DFT (r2SCAN) predicts that triclinic ordered MgHf0.5Ti0.5N2 (#2) (P-1 order) has a mean atomic volume of 10.5 Å^3/atom. r²SCAN+rVV10 gives hexagonal CsBaSb (#194) an E above hull of 0.0 meV atom⁻¹, an atomisation energy per atom of 2.95 eV atom⁻¹, a density ρ of 5.25 g/cm³ and a formation energy with SOC of -1.023 eV atom⁻¹. DFT (PBEsol) gives tetragonal Hf2NbAu (#123) (remark: without LO-TO splitting) a highest-frequency Γ mode without LO–TO splitting of 191 1/cm. r²SCAN+rVV10 predicts that orthorhombic dicesium pentasulfide (#19) has an E above hull of 0.0 meV atom⁻¹, an atomisation energy per atom of 3.20 eV atom⁻¹ and a density ρ of 3.24 g/cm³. Measurements on it find a density of 3.19 g/cm³. hybrid DFT (HSE06) predicts that trigonal W2MoS6 (#156) has a computed direct band gap of 1.88 eV, a computed energy gap including spin-orbit interaction of 1.35 eV and a computed SOC-corrected minimum direct gap of 1.65 eV. DFT (r2SCAN) predicts that orthorhombic ScGa4 (#74) has a ΔHf of -0.34 eV atom⁻¹. DFT (r2SCAN) gives hexagonal MgTa2N3 (#193) an interband ε2 at 0.5 eV of 3.6, an interband ε2 at 0.75 eV of 3.4, an interband ε2 at 1 eV of 4.0, an interband ε2 at 1.25 eV of 5.3, an interband ε2 at 1.5 eV of 9.1 and an interband ε2 at 2 eV of 16. hybrid DFT (HSE06) gives AlGePo (R-3m) a computed direct band gap of 0.61 eV, a computed energy gap including spin-orbit interaction of 0.32 eV and a computed SOC-corrected minimum direct gap of 0.32 eV. MACE-MPA-0 (machine-learned potential) predicts that orthorhombic HfTaGe (#46) has a min. optical phonon freq. at Γ (imag. as negative) of 69.28 1/cm. DFT (r2SCAN) gives half-Heusler HfIrAs (#216) a mean atomic volume of 18.8 Å^3/atom. r²SCAN+rVV10 predicts that rhombohedral Tl3Sc3HfTe8 (#166) has a mean Bader charge on thallium atoms of 0.51 e, a mean Bader charge on scandium atoms of 1.69 e, a mean Bader charge on hafnium atoms of 1.88 e and a mean Bader charge on tellurium atoms of -1.06 e. r²SCAN+rVV10 predicts that R-3m B6P(10-11) on Pna21 BiInO3(010) has an ideal work of separation of 2.71 J m-2, a shortest distance across the interface of 1.44 angstrom and an interface dipole Δ of 2.02 eV. r²SCAN+rVV10 gives tetragonal Sr2Ca2SbAsO (#107) (at 600 K) a κL,a of 2.2 W/(m·K), a lattice contribution to the b-axis thermal conductivity of 2.2 W/(m·K) and a c-axis lattice thermal conductivity of 1.1 W/(m·K). r²SCAN+rVV10 predicts that monoclinic GaAl2SnSe6 (#15) has a single-crystal elastic constant C11 of 21.9 GPa, a single-crystal elastic constant C12 of 6.8 GPa, a single-crystal elastic constant C13 of 13.0 GPa, a single-crystal elastic constant C22 of 42.9 GPa, a single-crystal elastic constant C23 of 19.9 GPa and a single-crystal elastic constant C33 of 45.5 GPa. r²SCAN+U predicts that LiCrSi2O6 (P21/c) has a single-crystal elastic constant C44 of 93.0 GPa, a single-crystal elastic constant C55 of 87.2 GPa, a single-crystal elastic constant C66 of 91.6 GPa, a single-crystal elastic constant C15 of -4.3 GPa, a single-crystal elastic constant C25 of 9.2 GPa and a single-crystal elastic constant C35 of -24.0 GPa. r²SCAN+rVV10 gives tetragonal ordered Cd0.5Zn0.5Se (#122) a first-order pressure coefficient of the electronic gap of 49.0 meV/GPa, a computed band gap volume deformation potential of -2.97 eV, a computed direct-gap volume deformation potential aV of -2.97 eV and a bulk modulus (K) of 60.7 GPa. DFT (r2SCAN) predicts that YPd4Si2 (P42/mnm) has a bandwidth of hyperbolic dispersion of 0.00 eV and an average interband dielectric loss factor ε″ over the 800–2500 nm band of 41. DFT (r2SCAN) predicts that orthorhombic Li2Nd2Si3 (#63) has a single-crystal elastic constant C44 of 45.1 GPa, a single-crystal elastic constant C55 of 71.0 GPa and a single-crystal elastic constant C66 of 58.6 GPa. DFT (r2SCAN) predicts that tetragonal Hg1201 (#123) (at 300 K) has a κL,a of 4.2 W/(m·K), a lattice contribution to the b-axis thermal conductivity of 4.2 W/(m·K) and a c-axis lattice thermal conductivity of 2.7 W/(m·K). MACE-MPA-0 (machine-learned potential) gives orthorhombic Ni2CuAl (#47) a shear modulus (VRH average) of 55.36 GPa, an isotropic Young's modulus in the Voigt–Reuss–Hill (VRH) scheme of 148.9 GPa, a Poisson's ratio (Voigt–Reuss–Hill average) of 0.345, a longitudinal wave velocity of the polycrystalline aggregate of 5.626 km s⁻¹, a transverse wave speed cT in a polycrystalline solid of 2.739 km s⁻¹ and an elastic Debye temperature θD of 403.6 K. hybrid DFT (HSE06) predicts that trigonal RbCaSbI6 (#149) has a mean atomic volume of 49.8 Å^3/atom. DFT (r2SCAN) predicts that Mn2PdPt (I4/mmm) has an interband ε2 at 0.5 eV of 0.99, an interband ε2 at 0.75 eV of 5.6, an interband ε2 at 1 eV of 16, an interband ε2 at 1.25 eV of 29, an interband ε2 at 1.5 eV of 44 and an interband ε2 at 2 eV of 52. vdW-DF3-opt2 predicts that cubic WRh3 (#221) (remark: without LO-TO splitting) has a highest-frequency Γ mode without LO–TO splitting of 214 1/cm. DFT (r2SCAN) predicts that orthorhombic ScVPt2Sn2 (#31) has a mean atomic volume of 20.3 Å^3/atom. DFT (r2SCAN) predicts that a neutral chromium monovacancy in antiperovskite Cr3AsN (site 8h at 0.17 0.67 0, Cr-rich) has an E_f (unrelaxed) of 0.83 eV and a change in net magnetic moment of 0.2 μ_B. DFT (r2SCAN) predicts that monoclinic calcium metasilicate (#11) has a single-crystal elastic constant C46 of 5.1 GPa. DFT (r2SCAN) gives tetragonal Cs2CrH5 (#123) a ΔHf of -0.23 eV atom⁻¹. DFT (r2SCAN) predicts that monoclinic YTeO4F (#12) has an average on-site force constant of Y of 225 N/m, an average on-site force constant of Te of 862 N/m, an average on-site force constant of O of 242 N/m and an average on-site force constant of F of 104 N/m. DFT (r2SCAN) predicts that ScVO4 (P2/c) has a single-crystal elastic constant C46 of -30.0 GPa. PET-OMat-S+D3(BJ) (machine-learned potential) predicts that monoclinic ordered Cd0.5Hg0.5Sb2S4 (#12) has a mean atomic volume of 23.7 Å^3/atom. r²SCAN+rVV10 predicts that tetragonal C6H2Ag2N2O4 (#78) has an electron occupation of the 2p subshell per nitrogen atom of 3.3, a barycentre of the filled part of the N 2p band referenced to the valence band edge Ev of -5.26 eV, an electron occupation of the 1s subshell per hydrogen atom of 0.6 and a barycentre of the filled part of the H 1s band referenced to the valence band edge Ev of -6.65 eV. r²SCAN with spin–orbit coupling predicts that electron transport in rhombohedral ZrNb3O6 (#148) (remark: The undoped crystal's own electrons and holes change the coefficient by 10 μV/K or more up to 10¹⁸ per cm³ at 900 K, and the second set's often at heavier doping and lower temperature too. Those values hang on the gap, and on giving electrons and holes the same relaxation time. r2SCAN usually makes a gap too narrow. HSE06 gives these bands a gap of 1.93 eV) has a S (900 K, doping 1e+18 cm⁻³) of -377 μV K⁻¹, a S (900 K, doping 1e+19 cm⁻³) of -562 μV K⁻¹, a S (900 K, doping 1e+20 cm⁻³) of -370 μV K⁻¹ and a S (900 K, doping 1e+21 cm⁻³) of -162 μV K⁻¹.